Simulation summary

Within r2SCAN+SOC, CoPdRh [I4mm] is found to have a μ_orb of Co (spins ∥ c) of 0.083 Bohr magnetons and a cobalt orbital moment m_orb for S ∥ a of 0.079 Bohr magnetons.